Computed values

According to PBEsol, harmonic, Na2TiF6 in P-31m has a minimum PBEsol ω_opt at Γ (< 0 if imaginary) of 47 cm⁻¹, a PBEsol maximum zone-center phonon frequency without the nonanalytic term of 590 cm⁻¹, a PBEsol frequency of the softest cell-doubling mode (negative values denote imaginary modes) of 66 cm⁻¹, a PBEsol minimum phonon frequency ω_min (negative if imaginary, otherwise set to 0) of 0 cm⁻¹, a maximum phonon frequency (PBEsol) of 661 cm⁻¹ and an average phonon frequency (PBEsol) of 267 cm⁻¹.

At the PBEsol, harmonic level, Ni2PrCaO6 in R32, No. 155 shows a minimum PBEsol ω_opt at Γ (< 0 if imaginary) of -71 cm⁻¹, a PBEsol maximum zone-center phonon frequency without the nonanalytic term of 626 cm⁻¹, a PBEsol frequency of the softest cell-doubling mode (negative values denote imaginary modes) of -49 cm⁻¹, a PBEsol minimum phonon frequency ω_min (negative if imaginary, otherwise set to 0) of -71 cm⁻¹ and a maximum phonon frequency (PBEsol) of 626 cm⁻¹.